Computed values

At the r2SCAN meta-GGA level, the 99Ru Mössbauer spectrum of RuNiSr₂O₆ (space group Fm-3m) shows an isomer shift against Ru metal (Ru) of 0.26 mm/s and a quadrupole coupling (Ru) of 0.00 mm/s.
According to r2SCAN meta-GGA, Mg2TaN3 (space group Cmc21) has a static permittivity of 9.